Calculated properties

YMgPdIn [F-43m, No. 216] by DFT-r2SCAN → plasma energy ħω_p 5.45 eV, root mean square (RMS) electron velocity on the Fermi surface 6.82 ×10⁵ m/s, product of resistivity and mean free path 12.4 ×10⁻¹⁶ Ω m²
Sr2Pd5Ag12 [R-3m, No. 166] by DFT-r2SCAN → plasma energy ħω_p 4.42 eV, root mean square (RMS) electron velocity on the Fermi surface 6.61 ×10⁵ m/s, product of resistivity and mean free path 17.8 ×10⁻¹⁶ Ω m², ω_p,min 4.05 eV, ħω_p (max) 5.09 eV, ρλ product along the best axis 14.6 ×10⁻¹⁶ Ω m²
TaAgAu [P4/nmm, No. 129] by DFT-r2SCAN → plasma energy ħω_p 5.43 eV, root mean square (RMS) electron velocity on the Fermi surface 7.54 ×10⁵ m/s, product of resistivity and mean free path 13.3 ×10⁻¹⁶ Ω m², ω_p,min 3.88 eV, ħω_p (max) 6.06 eV, ρλ product along the best axis 10.6 ×10⁻¹⁶ Ω m²
Ag3Au7Sn2 [P2/m, No. 10] by DFT-r2SCAN → plasma energy ħω_p 6.33 eV, root mean square (RMS) electron velocity on the Fermi surface 9.36 ×10⁵ m/s, product of resistivity and mean free path 12.3 ×10⁻¹⁶ Ω m², ω_p,min 6.09 eV, ħω_p (max) 6.59 eV, ρλ product along the best axis 11.9 ×10⁻¹⁶ Ω m²
Ba3YIn4 [P4/mmm] by DFT-r2SCAN → plasma energy ħω_p 3.20 eV, root mean square (RMS) electron velocity on the Fermi surface 4.73 ×10⁵ m/s, product of resistivity and mean free path 25.2 ×10⁻¹⁶ Ω m², ω_p,min 2.64 eV, ħω_p (max) 3.44 eV, ρλ product along the best axis 21.5 ×10⁻¹⁶ Ω m²
LaY2Ni4In2 [C2/m, No. 12] by DFT-r2SCAN → plasma energy ħω_p 3.00 eV, root mean square (RMS) electron velocity on the Fermi surface 3.10 ×10⁵ m/s, product of resistivity and mean free path 19.1 ×10⁻¹⁶ Ω m², ω_p,min 2.27 eV, ħω_p (max) 3.90 eV, ρλ product along the best axis 12.7 ×10⁻¹⁶ Ω m²
Mg8Pt2Sn [C2/m] by DFT-r2SCAN → plasma energy ħω_p 5.02 eV, root mean square (RMS) electron velocity on the Fermi surface 7.81 ×10⁵ m/s, product of resistivity and mean free path 16.0 ×10⁻¹⁶ Ω m², ω_p,min 4.50 eV, ħω_p (max) 5.51 eV, ρλ product along the best axis 13.2 ×10⁻¹⁶ Ω m²
Pt6Zn2B [Fm-3m, No. 225] by DFT-r2SCAN → plasma energy ħω_p 3.74 eV, root mean square (RMS) electron velocity on the Fermi surface 3.85 ×10⁵ m/s, product of resistivity and mean free path 15.2 ×10⁻¹⁶ Ω m²
MnNiCu2 [P4/mmm, No. 123] by DFT-r2SCAN → plasma energy ħω_p 5.70 eV, root mean square (RMS) electron velocity on the Fermi surface 7.70 ×10⁵ m/s, product of resistivity and mean free path 12.8 ×10⁻¹⁶ Ω m², ω_p,min 5.65 eV, ħω_p (max) 5.78 eV, ρλ product along the best axis 12.3 ×10⁻¹⁶ Ω m²
Sr3Pd2Al9 [Immm] by DFT-r2SCAN → plasma energy ħω_p 3.21 eV, root mean square (RMS) electron velocity on the Fermi surface 4.53 ×10⁵ m/s, product of resistivity and mean free path 23.8 ×10⁻¹⁶ Ω m², ω_p,min 2.87 eV, ħω_p (max) 3.78 eV, ρλ product along the best axis 19.1 ×10⁻¹⁶ Ω m²
ScNbNi4Al2 [P4/mmm, No. 123] by DFT-r2SCAN → plasma energy ħω_p 3.94 eV, root mean square (RMS) electron velocity on the Fermi surface 3.44 ×10⁵ m/s, product of resistivity and mean free path 11.5 ×10⁻¹⁶ Ω m², ω_p,min 3.88 eV, ħω_p (max) 4.04 eV, ρλ product along the best axis 10.7 ×10⁻¹⁶ Ω m²
BaLa5Zn4 [P4/mmm, No. 123] by DFT-r2SCAN → plasma energy ħω_p 2.86 eV, root mean square (RMS) electron velocity on the Fermi surface 3.24 ×10⁵ m/s, product of resistivity and mean free path 22.8 ×10⁻¹⁶ Ω m², ω_p,min 1.48 eV, ħω_p (max) 3.35 eV, ρλ product along the best axis 17.6 ×10⁻¹⁶ Ω m²
Cu3Ag [C2/m, No. 12] by DFT-r2SCAN → plasma energy ħω_p 8.18 eV, root mean square (RMS) electron velocity on the Fermi surface 11.0 ×10⁵ m/s, product of resistivity and mean free path 8.33 ×10⁻¹⁶ Ω m², ω_p,min 8.03 eV, ħω_p (max) 8.43 eV, ρλ product along the best axis 8.01 ×10⁻¹⁶ Ω m²
WMo [Cmmm] by DFT-r2SCAN → plasma energy ħω_p 7.88 eV, root mean square (RMS) electron velocity on the Fermi surface 9.07 ×10⁵ m/s, product of resistivity and mean free path 7.55 ×10⁻¹⁶ Ω m², ω_p,min 7.83 eV, ħω_p (max) 7.94 eV, ρλ product along the best axis 7.47 ×10⁻¹⁶ Ω m²
Tm15S22 [C2/m, No. 12] by DFT-r2SCAN → plasma energy ħω_p 1.25 eV, root mean square (RMS) electron velocity on the Fermi surface 4.77 ×10⁵ m/s, product of resistivity and mean free path 155 ×10⁻¹⁶ Ω m², ω_p,min 0.34 eV, ħω_p (max) 1.97 eV, ρλ product along the best axis 66.7 ×10⁻¹⁶ Ω m²
perovskite LiEuH3 by DFT-r2SCAN → plasma energy ħω_p 1.07 eV, root mean square (RMS) electron velocity on the Fermi surface 3.29 ×10⁵ m/s, product of resistivity and mean free path 149 ×10⁻¹⁶ Ω m², degree of transport spin polarisation 100 %